{"formula": "HfGeO4", "sg": "P4/nbm", "xc": "DD-r2SCANH", "median optical transition energy E_med [eV]": 12.22}